DFT results

Q: What does r2SCAN meta-GGA give for MgO (Fm-3m)?
A: The temperature coefficient of the band gap at 300 K is -0.81 meV/K, the band gap ZPR is -686 meV, the vibrational correction to the energy gap at 300 K including zero-point motion is -794 meV, the ΔEg (0 K → 300 K) is -108 meV and the average high-frequency dielectric constant ε∞ is 3.00.
Measurements on it find an electronic permittivity of 2.964 (cubic).